Simulation summary

formula  symmetry  functional  remark  result
AgCuPtS2  P21/c, no. 14  r²SCAN+rVV10  -  unit-cell volume 181.3 Å³; number of atoms in the cell 10
HfSi4Ti2Zr  Pm, no. 6  RPBE  -  unit-cell volume 132.8 Å³; number of formula units Z 1; volume per atom 16.60 Å³
Sr4MnO5  R3m  r²SCAN+U  -  unit-cell volume (hexagonal axes, 60 atoms) 998.4 Å³
ordered K0.5Rb0.5CuF3  Fm-3m, no. 225  PBE  -  unit-cell volume (40 atoms) 555.1 Å³
TiRh3  R-3m  PBEsol  -  unit-cell volume (hexagonal axes, Z = 3) 164.6 Å³
H2KLiO2  C2, no. 5  PBEsol+D3(BJ)  doubtful: it relaxed to a cell whose proportions differ from the given one's by over 8%  unit-cell volume 136.2 Å³; number of formula units Z 2
Li2NbO6Ta  C2, no. 5  SevenNet-l3i5+D3(BJ) (machine-learned potential)  -  unit-cell volume 238.0 Å³; number of formula units Z 2; volume per atom 11.90 Å³
Sr3SiSe  P3m1  PET-OMat-S (machine-learned potential)  -  unit-cell volume (Z = 1) 177.5 Å³